First-principles data

r2SCAN+U gives monoclinic WNiZn2O6 in No. 14 a cell volume V (20 atoms) of 204.6 Å³.
PET-OMat-S (machine-learned potential) gives triclinic Co7PdPt4 in No. 2 a cell volume V of 156.2 Å³ and a number of formula units Z of 1.
r2SCAN meta-GGA predicts that Sr2InTaO6 in R32 has a cell volume V (hexagonal axes) of 811.8 Å³ and a number of atoms in the cell of 60.
DFT (PBEsol) predicts that tetragonal AlAgPdHf in No. 111 has a cell volume V of 266.5 Å³ and a number of formula units Z of 4.
PET-OMAD-S (machine-learned potential) predicts that orthorhombic MoZrO5 in No. 31 has a cell volume V of 200.2 Å³ and a number of atoms in the cell of 14.
PBE+D3 predicts that orthorhombic sulfate of potash has a cell volume V (Z = 4) of 435.7 Å³ and a volume per atom of 15.56 Å³.
r2SCAN meta-GGA gives cubic bismuth monotelluride in No. 216 a cell volume V of 370.8 Å³ and a number of atoms in the cell of 8.
r2SCAN+SOC predicts that cubic BeAu in No. 198 has a cell volume V (Z = 4) of 102.2 Å³.